{"compound": "Ba₈Sb₃PI₄", "space_group": "R-3m", "method": "r2SCAN+rVV10", "hull distance [meV per atom]": 10, "cohesive energy E_c [eV/atom]": 3.89, "theoretical density [g/cm3]": 4.73, "ΔE_f with SOC [eV/atom]": -1.665}
{"compound": "RuSiP₃O₁₁", "space_group": "R-3c", "method": "r2SCAN meta-GGA", "hull distance [meV per atom]": 19, "cohesive energy E_c [eV/atom]": 5.48, "theoretical density [g/cm3]": 3.40}
{"compound": "BiCoO(AsO4)", "space_group": "P-1", "method": "r2SCAN+U", "hull distance [meV per atom]": 0.0, "theoretical density [g/cm3]": 6.56, "ΔE_f with SOC [eV/atom]": -1.425}
{"compound": "Mg2CdBr6·12H2O", "space_group": "R-3", "method": "r2SCAN+rVV10", "hull distance [meV per atom]": 0.0, "cohesive energy E_c [eV/atom]": 3.52, "theoretical density [g/cm3]": 2.65}
{"compound": "CsMnGe₂Br₈", "space_group": "P-1", "method": "r2SCAN+U+rVV10", "hull distance [meV per atom]": 121, "theoretical density [g/cm3]": 4.08}
{"compound": "C₆H₁₄N₄", "space_group": "C2/c", "method": "r2SCAN+rVV10", "hull distance [meV per atom]": 200, "cohesive energy E_c [eV/atom]": 4.16, "theoretical density [g/cm3]": 1.21}
{"compound": "Fe₂Cr₃O₁₂", "space_group": "P2₁/c", "method": "r2SCAN+U", "hull distance [meV per atom]": 0.0, "theoretical density [g/cm3]": 3.13}
{"compound": "AuCOCl", "space_group": "Cmcm", "method": "r2SCAN+rVV10", "hull distance [meV per atom]": 147, "cohesive energy E_c [eV/atom]": 4.45, "theoretical density [g/cm3]": 5.32, "ΔE_f with SOC [eV/atom]": -0.526}